[r2SCAN, with a core hole] MoRe2B6 (space group Cmcm), element: B: site-averaged boron 1s XPS binding energy calculated with a core hole = 187.25 eV, largest B 1s core-level shift between any two sites = 0.14 eV